Simulation summary

Crystal & Symmetry & Case & Method & Remark & Result & experiment \\
\hline
PtP$_{2}$S$_{6}$ & C2 & electrons as charge carriers & r2SCAN + SOC & The undoped crystal's own electrons and holes change the coefficient by 10 μV/K or more up to 10¹⁸ per cm³ at 900 K, and the second set's often at heavier doping and lower temperature too. Those values hang on the gap, and on giving electrons and holes the same relaxation time. r2SCAN usually makes a gap too narrow. HSE06 gives these bands a gap of 1.85 eV & S (600 K, doping 1e+18 cm⁻³) -726 μV K⁻¹; S (600 K, doping 1e+19 cm⁻³) -528 μV K⁻¹; S (600 K, doping 1e+20 cm⁻³) -333 μV K⁻¹; S (600 K, doping 1e+21 cm⁻³) -152 μV K⁻¹ & - \\
Hg$_{2}$ZnS$_{3}$ & Cmc2$_{1}$ & - & HSE06, with r2SCAN's spin-orbit correction & - & calculated absorber energy bandgap (E$_{g}$) in the photodiode 1.23 eV & - \\
Sc$_{3}$BiAs$_{2}$ & P$\bar{3}$m1 & - & DFT (r2SCAN) & - & elastic shear modulus 46 GPa; Young's modulus E 117 GPa & - \\
BaV$_{6}$O$_{11}$ & Cmcm & - & r2SCAN+U & - & linear pressure coefficient of E$_{g}$ -13.3 meV/GPa; calculated bandgap volume deformation potential α$_{V}$ 2.49 eV; calculated rate of change of the minimum vertical gap with the natural logarithm of volume 2.49 eV; d ln M/d ln V 0.18; B 187 GPa & - \\
La3Fe2Sn4 & C2/m & - & DFT (r2SCAN) & - & single-crystal elastic constant C44 33.8 GPa; single-crystal elastic constant C55 23.6 GPa; single-crystal elastic constant C66 50.3 GPa; single-crystal elastic constant C15 9.2 GPa; single-crystal elastic constant C25 5.2 GPa; single-crystal elastic constant C35 -5.7 GPa & - \\
InGaZnO$_{4}$ & P2/m & complex formed by an aluminum dopant on a gallium site and a nitrogen dopant on an oxygen site, ordered alloy phase & DFT (r2SCAN) & - & lowest total energy found for defects 3.79 Å apart minus that of the nearest pair in the -1 charge state -0.10 eV; lowest total energy found for defects 3.92 Å apart minus that of the nearest pair in the -1 charge state -0.11 eV; lowest total energy found for defects 3.94 Å apart minus that of the nearest pair in the -1 charge state -0.14 eV & - \\
InNpI$_{6}$ & C2 & - & r2SCAN+rVV10 & - & maximum spin moment within an atomic sphere 3.83 Bohr magnetons & - \\
Tl$_{3}$AsS$_{3}$ & R3m & - & r2SCAN+rVV10 & - & mean phonon frequency ⟨ω⟩ for Tl atoms 44 cm^-1; mean phonon frequency ⟨ω⟩ for As atoms 170 cm^-1; mean phonon frequency ⟨ω⟩ for S atoms 190 cm^-1 & - \\
Np2NCl3 & C2/m & - & r2SCAN+U & - & magnetic moment per atom 0.00 Bohr magnetons per atom & - \\
ScCo$_{2}$IrB & P4/mmm & - & DFT (r2SCAN) & - & zz component of the Sc electric-field-gradient tensor in its principal axis system 2.61 ×10²¹ V/m²; quadrupole asymmetry parameter for scandium 0.00; modulus of the scandium nuclear quadrupole coupling e²Qq/h 13.9 MHz; max. NQR freq. (Sc) 2.98 MHz; zz component of the Co electric-field-gradient tensor in its principal axis system -5.40 ×10²¹ V/m² & - \\
K$_{2}$Cu$_{2}$Cl$_{5}$ & Ima2 & - & r2SCAN+rVV10 & - & average volume per atom 24.4 Å3/atom & - \\
orthorhombic CuNb$_{2}$O$_{6}$ & - & - & PBEsol+U & - & static dielectric constant 24.9 & CuNb2O6 (phase not stated): static permittivity 17.1 (ceramic, microwave frequency) \\
NbRh on c-BN(001) & - & - & DFT (r2SCAN) & - & interface energy per unit area 3.75 J/m² & - \\
La5Co2Ge & Fmmm & neutral Ge-on-Co antisite, 32-atom cell, from the pure elements & MACE-MPA-0 (machine-learned potential) & - & defect formation enthalpy ΔH$_{f}$ -1.58 eV & - \\
ErBO$_{3}$(10$\bar{1}$4) surface & R$\bar{3}$c & - & DFT (r2SCAN) & - & surface energy per unit area 0.98 J/m² & - \\
SmGa & Cmcm & - & DFT (r2SCAN) & 4f moments left out & d ln M/d ln V -0.39; B 64.9 GPa & - \\
Sc3TiIn4 & I4/mmm & - & DFT (r2SCAN) & - & frequency of the lowest Γ-point optical mode (negative values denote imaginary frequencies) 79.07 cm^-1 & - \\
MgPdAl & Imma & - & DFT (r2SCAN) & - & bare plasma frequency ω$_{pl}$ 5.35 eV; root-mean-square Fermi velocity 8.11 ×10⁵ m/s; ρλ 15.2 ×10⁻¹⁶ Ω m²; min. plasma freq. 4.30 eV; highest plasma frequency ω$_{p}$ in any direction 6.51 eV; ρλ along the most favorable axis 11.0 ×10⁻¹⁶ Ω m² & - \\
Zr$_{2}$TiN & Immm & - & DFT (r2SCAN) & - & magnetic moment per atom 0.00 Bohr magnetons per atom & - \\
AgPt5 & P4/mmm & on the lattice of AgAl5 & DFT (r2SCAN) & - & 300 K lattice-scattering resistivity in the basal plane 16.03 μΩ-cm; phonon-limited electrical resistivity ρ$_{c}$ at 300 K 29.45 μΩ-cm; electron-phonon coupling constant λ 0.525; electronic MFP λ$_{e}$ (T = 300 K) 6.144 nm & - \\
C3H2N6O2 & P212121 & - & r2SCAN+rVV10 & - & nearest-neighbour bond length d(C–H) 1.09 angstrom; nearest-neighbour bond length d(C–N) 1.15 angstrom; nearest-neighbour bond length d(O–N) 1.22 angstrom; nearest-neighbour N–N distance 1.30 angstrom & - \\
TlCrH2Cl8 & P-1 & - & hybrid DFT (HSE06) & - & calculated band-gap energy 3.28 eV & - \\
MgHfN$_{2}$(101) surface & I4$_{1}$/amd & outermost layer MgN, subsurface HfN & DFT (r2SCAN) & - & surface energy per unit area 1.73 J/m² & - \\
Cu$_{5}$InGe & P4/mmm & - & DFT (r2SCAN) & - & mean Bader effective charge Q$_{B}$ of Cu -0.03 e; mean Bader effective charge Q$_{B}$ of In 0.29 e; mean Bader effective charge Q$_{B}$ of Ge -0.14 e & - \\